NaTbSe2 in R-3m | r2SCAN+rVV10 | rms vibrational amplitude of sodium in the c direction at 298 K: 0.126 Å | Na RMS displacement ⊥ c at 298 K: 0.139 Å | rms vibrational amplitude of terbium in the c direction at 298 K: 0.104 Å | Tb RMS displacement ⊥ c at 298 K: 0.084 Å | rms vibrational amplitude of selenium in the c direction at 298 K: 0.096 Å | Se RMS displacement ⊥ c at 298 K: 0.091 Å
orthorhombic In$_2$Pa$_2$S$_5$ (indium protactinium sulfide) in Cmce | r2SCAN+rVV10 | Pa local moment: 0.77 Bohr magnetons
Heusler Fe$_2$TiSn, (3 3 1) facet | r2SCAN+rVV10 | E$_{vac}$ − E$_F$: 4.16 eV
orthorhombic LaGaOSe$_2$ in Pca2$_1$ | HSE06 hybrid DFT | calculated minimum vertical gap between the valence and conduction bands: 2.61 eV | calculated band-gap energy (incl. SOC): 2.46 eV | calculated E$_g$^dir (with SOC): 2.46 eV
monoclinic Rb$_2$Cu$_3$InF$_{12}$ (rubidium copper indium fluoride) in C2/m | r2SCAN meta-GGA | In quadrupolar coupling magnitude: 192 MHz | highest NQR transition frequency for In: 29.4 MHz
Ba$_3$P$_{14}$ (10-1) covered by ZrS$_2$ (0001) | r2SCAN+rVV10 | separation work: 0.24 J/m^2 | minimum atom–atom distance between film and substrate: 2.60 Å | interface dipole Δ: 1.24 eV
rhombohedral Mg$_2$Pt$_3$Ga$_2$ intermetallic in R-3m, Al on the Ga site, substituted fraction x = 1/14 | GGA-PBEsol | mean density of states in a window of roughly ±0.4 eV centred on E$_F$: 0.239 states/eV per atom
monoclinic tantala in C2/m, +2% biaxial strain in (100), no Poisson relaxation | r2SCAN meta-GGA | avg. NN distance r$_{NN}$: 1.878 Å | min. Ta–1NN distance: 1.845 Å | longest center-to-vertex distance in the Ta coordination polyhedron: 2.092 Å